PBEsol+DMFT gives tetragonal LaCu$_2$O$_4$ in I4$_1$/a a Sommerfeld constant of 14.252 mJ/(mol K²).
PBEsol+DMFT predicts that tetragonal Ir$_{12}$Co$_2$Ni in I4/m ((001)-plane biaxial strain: +0.8%) has a Sommerfeld constant of 61.32 mJ/(mol K²).
PBEsol+DMFT gives tetragonal YNi$_4$Sb$_2$ in P4$_2$/mnm a Sommerfeld constant of 17.017 mJ/(mol K²).
PBEsol+DMFT predicts that trigonal Zr$_2$TiVS$_8$ in P-3m1 (pressure: 4 GPa) has a Sommerfeld constant of 34.46 mJ/(mol K²).
PBEsol+DMFT gives Mn2AlB2 MAB phase in Cmmm (+2.4% biaxial strain in the (100) plane, other dimensions held) a Sommerfeld constant of 27.910 mJ/(mol K²).
PBEsol+DMFT gives tetragonal TiV$_3$Mn$_8$ in P-4m2 a Sommerfeld constant of 81.67 mJ/(mol K²).
PBEsol+DMFT gives tetragonal Zr$_4$CuNi in I422 a Sommerfeld constant of 12.882 mJ/(mol K²).
PBEsol+DMFT gives the (11-20) trigonal TaTi$_2$O$_6$ surface in P-31m (thickness t = 7.4 Å) a Sommerfeld constant of 28.494 mJ/(mol K²).
PBEsol+DMFT gives tetragonal ScAu$_2$NiB in P4/mmm a Sommerfeld constant of 6.765 mJ/(mol K²).
PBEsol+DMFT gives trigonal Ta$_3$MoGa$_2$C$_2$ in P3m1 a Sommerfeld constant of 8.432 mJ/(mol K²).
PBEsol+DMFT gives tetragonal LaNiGe$_3$ in I4mm a Sommerfeld constant of 2.805 mJ/(mol K²).
PBEsol+DMFT gives the (001) tetragonal Pd$_4$Ag$_3$ surface in I4/mmm (thickness t = 14.0 Å) a Sommerfeld constant of 8.470 mJ/(mol K²).
PBEsol+DMFT gives Rb2NiBr5 in I4mm a Sommerfeld constant of 32.112 mJ/(mol K²).
PBEsol+DMFT predicts that trigonal TiCo$_2$P$_2$ in P-3m1 has a Sommerfeld constant of 12.100 mJ/(mol K²).
PBEsol+DMFT predicts that tetragonal Ba$_3$SrNi$_2$Sb$_2$O$_{12}$ in P-4m2 (cell parameters taken from Ba$_3$SrNi$_2$Bi$_2$O$_{12}$) has a Sommerfeld constant of 29.56 mJ/(mol K²).
PBEsol+DMFT predicts that Ca2Ti2As2OCl2 in I4/mmm (+1.5% biaxial strain in the (001) plane, other dimensions held) has a Sommerfeld constant of 16.794 mJ/(mol K²).